DFT results

DFT (r2SCAN) predicts that HfZr2TiNbN5 (Imm2) has a conventional cell volume (20 atoms) of 224.4 Å³ and a volume per atom of 11.22 Å³.
MACE-MPA-0 (machine-learned potential) gives rhombohedral HfAl₂MgO₆ (No. 146) a conventional cell volume (hexagonal axes) of 299.8 Å³ and a number of atoms in the cell of 30.